DFT results

HgCd4Te5 in R3m by r²SCAN → EPC constant λ at a p-type doping level of 0.1 holes/atom (r2SCAN) 0.24, logarithmic average phonon frequency ω_log at 0.1 holes per atom in r2SCAN 5.3 meV, Tc (anisotropic, r2SCAN, 0.1 holes/atom) 0.0 K, r2SCAN superconducting transition temperature at a doping of 0.1 holes per atom 0.0 K
CsMgTiBr6 in C2 by r2SCAN+U+rVV10 → magnetic moment 0.11 Bohr magnetons per atom
O75W25 glass, cerium substituting for tungsten, site-averaged by HSE (remark: this method failed its lab check; a learned potential made the glass) → (0/2-) thermodynamic transition level above the valence band edge 1.82 eV, (0/2-) thermodynamic transition level below the conduction band edge 1.94 eV
Sc2SeTe2 in R-3m by rVV10 (remark: without LO-TO splitting) → highest-frequency Γ mode without LO–TO splitting 252 cm^-1